Ir2Na3O9Sc (C2/c, No. 15) was studied in r2SCAN, where its density equals 6.25 g/cm³, its energy above competing phases equals 13 meV/atom and its cohesive energy equals 4.75 eV/atom.

Within r2SCAN, KNaFe2AuO3 (C2) is found to have a density of 4.96 g/cm³, an energy above competing phases of 253 meV/atom, a cohesive energy of 4.07 eV/atom and a states at Fermi level of 0.20 per eV per atom.

Within r2SCAN, WC-type HfS is found to have a density of 10.22 g/cm³, an energy above competing phases of -154 meV/atom and a states at Fermi level of 0.05 per eV per atom.

ordered Sc0.25Ga0.75N (Pm-3m, No. 221) was studied in r2SCAN, where its density equals 6.45 g/cm³, its energy above competing phases equals 439 meV/atom and its cohesive energy equals 4.56 eV/atom.